Computed values

GeCl2F2 (Fdd2)
functional: rev-vdW-DF2
volume of the unit cell: 952.9 Å³
number of atoms in the cell: 40

Mn5B2Si (I4/mcm)
functional: SevenNet-0 (machine-learned potential)
volume of the unit cell: 318.7 Å³
number of atoms in the cell: 32

Hf2VS2Se3Te (Cm)
functional: rVV10
volume of the unit cell (18 atoms): 433.3 Å³

γ-Si3N4 (Fd-3m)
functional: PBEsol
volume of the unit cell: 464.9 Å³
number of atoms in the cell: 56
volume per atom: 8.301 Å³